Task: estimate the HSE06 + spin-orbit coupling result for L12 ZrPt₃.
Answer: number density of carriers of each sign without doping at room temperature 5.2e+20 cm⁻³, number density of carriers of each sign without doping at 600 K 5.3e+20 cm⁻³ and number density of carriers of each sign without doping at 900 K 5.6e+20 cm⁻³

Q: What does HSE06 + spin-orbit coupling give for B20 rhodium silicide (space group P2₁3)?
A: The number density of carriers of each sign without doping at room temperature is 4e+20 cm⁻³, the number density of carriers of each sign without doping at 600 K is 4.5e+20 cm⁻³ and the number density of carriers of each sign without doping at 900 K is 5.3e+20 cm⁻³.